DFT results

r2SCAN run on ordered Fe3Ga0.5Al0.5 (space group P4/mmm) finished: C_abs/V of a small sphere in water (400–700 nm) = 15 μm²/μm³, C_abs/V of a small sphere in water (700–1350 nm) = 3.1 μm²/μm³
r2SCAN run on MnTiSc2Si2 (space group P-4m2) finished: C_abs/V of a small sphere in water (400–700 nm) = 16 μm²/μm³, C_abs/V of a small sphere in water (700–1350 nm) = 5.2 μm²/μm³
r2SCAN run on La5Ru3Ge2 (space group I213) finished: C_abs/V of a small sphere in water (400–700 nm) = 12 μm²/μm³, C_abs/V of a small sphere in water (700–1350 nm) = 4.2 μm²/μm³
r2SCAN run on ZnCo3Cr2 (space group P4/mmm) finished: C_abs/V of a small sphere in water (400–700 nm) = 8.3 μm²/μm³, C_abs/V of a small sphere in water (700–1350 nm) = 3.5 μm²/μm³
r2SCAN run on Sn4PdNi3Sr2 (space group P-4m2) finished: C_abs/V of a small sphere in water (400–700 nm) = 29 μm²/μm³, C_abs/V of a small sphere in water (700–1350 nm) = 5.9 μm²/μm³
r2SCAN run on Ni4Y2Ge3Sb (space group P-4m2) finished: C_abs/V of a small sphere in water (400–700 nm) = 19 μm²/μm³, C_abs/V of a small sphere in water (700–1350 nm) = 7.4 μm²/μm³
r2SCAN run on InCoSc2C (space group P4/mmm) finished: C_abs/V of a small sphere in water (400–700 nm) = 17 μm²/μm³, C_abs/V of a small sphere in water (700–1350 nm) = 5.5 μm²/μm³
r2SCAN run on GaPt2Sr2 (space group Immm) finished: C_abs/V of a small sphere in water (400–700 nm) = 25 μm²/μm³, C_abs/V of a small sphere in water (700–1350 nm) = 7.5 μm²/μm³
r2SCAN run on CaAu2In2 (space group P21/m) finished: C_abs/V of a small sphere in water (400–700 nm) = 15 μm²/μm³, C_abs/V of a small sphere in water (700–1350 nm) = 4.1 μm²/μm³
r2SCAN run on Y3Os (space group Pnma) finished: C_abs/V of a small sphere in water (400–700 nm) = 14 μm²/μm³, C_abs/V of a small sphere in water (700–1350 nm) = 5.9 μm²/μm³
r2SCAN run on Au4AgMg2Ba (space group R-3m) finished: C_abs/V of a small sphere in water (400–700 nm) = 19 μm²/μm³, C_abs/V of a small sphere in water (700–1350 nm) = 3.5 μm²/μm³
r2SCAN run on CaY3Mg8 (space group P3m1) finished: C_abs/V of a small sphere in water (400–700 nm) = 26 μm²/μm³, C_abs/V of a small sphere in water (700–1350 nm) = 4.3 μm²/μm³
r2SCAN run on SnAuScCa (space group F-43m) finished: C_abs/V of a small sphere in water (400–700 nm) = 17 μm²/μm³, C_abs/V of a small sphere in water (700–1350 nm) = 7.4 μm²/μm³
r2SCAN run on Ni3Mg2La (space group P6/mmm) finished: C_abs/V of a small sphere in water (400–700 nm) = 17 μm²/μm³, C_abs/V of a small sphere in water (700–1350 nm) = 6.6 μm²/μm³
r2SCAN run on La2Pd3CuZn4 (space group P-4m2) finished: C_abs/V of a small sphere in water (400–700 nm) = 25 μm²/μm³, C_abs/V of a small sphere in water (700–1350 nm) = 4.7 μm²/μm³
r2SCAN run on Nb2Au2Al (space group Cmmm) finished: C_abs/V of a small sphere in water (400–700 nm) = 13 μm²/μm³, C_abs/V of a small sphere in water (700–1350 nm) = 5.2 μm²/μm³
r2SCAN run on Zr3Mn2In3 (space group P-62m) finished: C_abs/V of a small sphere in water (400–700 nm) = 15 μm²/μm³, C_abs/V of a small sphere in water (700–1350 nm) = 4.7 μm²/μm³
r2SCAN run on Cu3Pt2Y (space group P6/mmm) finished: C_abs/V of a small sphere in water (400–700 nm) = 20 μm²/μm³, C_abs/V of a small sphere in water (700–1350 nm) = 5.1 μm²/μm³
r2SCAN run on La3Rh2Ag2Si4 (space group Immm) finished: C_abs/V of a small sphere in water (400–700 nm) = 18 μm²/μm³, C_abs/V of a small sphere in water (700–1350 nm) = 6.9 μm²/μm³
r2SCAN run on Ca3LaAu2 (space group Pmc21) finished: C_abs/V of a small sphere in water (400–700 nm) = 40 μm²/μm³, C_abs/V of a small sphere in water (700–1350 nm) = 5.9 μm²/μm³
r2SCAN run on AuCoTa (space group I4mm) finished: C_abs/V of a small sphere in water (400–700 nm) = 7.4 μm²/μm³, C_abs/V of a small sphere in water (700–1350 nm) = 2.5 μm²/μm³
r2SCAN+rVV10 run on CaLa2ScSe4 (space group P2/m) finished: C_abs/V of a small sphere in water (400–700 nm) = 17 μm²/μm³, C_abs/V of a small sphere in water (700–1350 nm) = 29 μm²/μm³
r2SCAN run on Zn8Mg3Ba3 (space group Immm) finished: C_abs/V of a small sphere in water (400–700 nm) = 19 μm²/μm³, C_abs/V of a small sphere in water (700–1350 nm) = 4.0 μm²/μm³
r2SCAN run on Al2NiY (space group Cmcm) finished: C_abs/V of a small sphere in water (400–700 nm) = 18 μm²/μm³, C_abs/V of a small sphere in water (700–1350 nm) = 4.9 μm²/μm³